TiTaInC (space group P-6m2) was studied in r2SCAN, where its Ti-3d N(EF) per eV per Ti atom equals 0.71, its Ta-5d N(EF) per eV per Ta atom equals 0.48, its In-5s N(EF) per eV per In atom equals 0.010, its In-5p N(EF) per eV per In atom equals 0.11 and its C-2p N(EF) per eV per C atom equals 0.030.
Within r2SCAN, YMg₆Cu₆ (space group Immm) is found to have a computed energy gap of 0.00 eV.
Ba₂Sb₃ (space group P2₁/c) was studied in r2SCAN+rVV10, where its enthalpy of formation equals -1.06 eV per atom.
MgAl₂O₄(111) on RuSb₂(010) was studied in r2SCAN+rVV10 with HSE06 band edges, where its valence band step from RuSb₂ to MgAl₂O₄ equals -3.54 eV and its conduction band step from RuSb₂ to MgAl₂O₄ equals 3.20 eV.
Within PET-OMat-S (machine-learned potential), Ir₂Cu₅ (space group R3̄m) is found to have a stiffness matrix element C44 of 62.27 GPa, a Voigt-Reuss-Hill Poisson ratio ν_VRH of 0.310, a longitudinal wave speed cL in a polycrystal of 4.725 km/s, a S-wave velocity of the polycrystalline material of 2.480 km/s and an elastic Debye temperature θD of 352.1 K.
Interstitial H next to a N atom occupying an O lattice site (Hᵢ–N(O)) in tetragonal rutile SnO₂ was studied in PBE0, where its binding energy (N(O)⁺ + Hᵢ⁺ → (N(O)-Hᵢ)²⁺, isolated defects minus complex) equals 0.26 eV, its binding energy (N(O)⁰ + Hᵢ⁺ → (N(O)-Hᵢ)⁺, isolated defects minus complex) equals 0.07 eV and its binding energy (N(O)⁻ + Hᵢ⁺ → (N(O)-Hᵢ)⁰, isolated defects minus complex) equals 1.94 eV.
Np₂Sb (space group P6₃/mmc) was studied in r2SCAN, where its Np-6d N(EF) per eV per Np atom equals 0.22, its Np-5f N(EF) per eV per Np atom equals 1.71, its Sb-5s N(EF) per eV per Sb atom equals 0.007 and its Sb-5p N(EF) per eV per Sb atom equals 0.47.
Within r2SCAN+rVV10 with HSE06 band edges, SiC(100) (F4̄3m) on SrTiO₃(100), fit 2 is found to have a valence band step from SrTiO₃ to SiC of 1.91 eV and a conduction band step from SrTiO₃ to SiC of 0.795 eV.
Within r2SCAN shifted to the HSE06 gap, Cs₄AmO₄ (space group C2/m) is found to have a computed blueshift of the absorption onset from the bandgap of 0.01 eV, a direct absorption edge (α = 10 μm⁻¹) of 3.56 eV, a direct contribution to the absorption coefficient at 589 nm of 1.1 per μm and an ideal solar cell efficiency for a 0.5 μm thick absorber with direct absorption only of 21.7 %.
Within r2SCAN with HSE06 band edges, O on S's site in RuSbS (space group P21/c) (in the growth that favours it most) (remark: further charges may be stable) is found to have a ΔHf (EF = E_VBM + Eg/2) of 1.44 eV.
Within PBEsol, Fr₂PI₃Br₂ (space group Cm) is found to have an average electronic part of the relative permittivity of 4.045 and a directionally averaged long-wavelength refractive index of 2.011.
C₈H₁₀Cl₂MnN₄O₂ (space group C2/c) was studied in r2SCAN+rVV10, where its dE_g/dP equals -46.6 meV/GPa, its computed hydrostatic deformation potential of the gap (dE_g/dlnV) equals 0.80 eV, its computed change in the smallest direct energy gap per unit volumetric strain equals 0.80 eV, its volume scaling exponent of the magnetic moment equals 0.02 and its incompressibility K equals 17.1 GPa.
CuCdHgGaS4 (space group I-4) was studied in PET-OMAD-S (machine-learned potential) (remark: without LO-TO splitting), where its highest-frequency Γ mode without LO–TO splitting equals 319 cm-1.
Within r2SCAN+rVV10, CuTa₄S₈ (space group P1̄) is found to have a N(EF) with SOC of 0.40 per eV per atom and a binding energy per atom relative to free atoms (SOC included) of 5.78 eV per atom.
Within r2SCAN with hybrid band edges, B₀.₆Al₀.₄O₁.₅ in contact with SiGe (remark: a learned potential made the glass; this method failed its lab check) is found to have a conduction band step from SiGe to B₀.₆Al₀.₄O₁.₅ of 3.58 eV and a valence band step from B₀.₆Al₀.₄O₁.₅ to SiGe of 4.359 eV.
Within PBEsol, InSiCN (space group P3m1) is found to have a static dielectric constant of 11.5.
Within r2SCAN+rVV10 with HSE06 band edges, R-3m MgAl2Se4(0001) on Fd-3m Si(111) is found to have a valence band step from Si to MgAl₂Se₄ of -0.37 eV and a conduction band step from Si to MgAl₂Se₄ of 0.47 eV.
Within r2SCAN+rVV10 with HSE06 band edges, Fd-3m NdMg2(100) on I4/mmm Sr3Ti2O7(001) (remark: this method failed a lab check: a barrier's change between two metals on one substrate; 4f levels left out) is found to have an electron injection barrier of 0.06 eV and a hole injection barrier of 3.39 eV.
KScSiS₄ (space group P2₁) was studied in r2SCAN, where its electron density-of-states effective mass equals 3.7 m_0, its NC (300 K) equals 1.8e+20 cm⁻³, its gap to the next-higher conduction band equals 0.18 eV, its hole effective mass equals 2.2 m_0, its mh* (DOS) equals 3.9 m_0 and its valence-band effective DOS at room temperature equals 1.9e+20 cm⁻³.
Within r2SCAN+rVV10, Ag(111)/AlSb(110) is found to have a minimum atom–atom distance between film and substrate of 2.54 Å and a potential step due to the interface dipole of -0.0650 eV.
Within PBEsol, NaTlO (space group Pmmn) is found to have an enthalpy of formation of -0.95 eV per atom.
Within r2SCAN, SrLaRu2Ge2 (space group P4mm) is found to have an average DOS within approximately ±0.2 eV of the Fermi level of 0.679 states/eV per atom, a direction-averaged Drude plasma frequency of 2.551 eV, a basal-plane Drude plasma energy ħω_p of 2.454 eV, a bare c-axis plasma frequency ωp,c of 2.735 eV, a bulk resistivity × MFP, directional mean of 22.41 10⁻¹⁶ Ω m² and a ρλ figure of merit for basal-plane transport of 24.03 10⁻¹⁶ Ω m².
Within r2SCAN+U, Fe₂(O₂)F₅ (space group Imma) is found to have an electron density-of-states effective mass of 4.2 m_0, a NC (300 K) of 2.1e+20 cm⁻³, an energy separation to the next conduction band of the same spin of 0.00 eV, an absolute energy difference between the majority- and minority-spin conduction band edges of 0.18 eV, a hole effective mass of 0.51 m_0 and a mh* (DOS) of 4.2 m_0.
NiCoS2 (space group R-3m) was studied in r2SCAN, where its enthalpy of formation equals -0.29 eV per atom.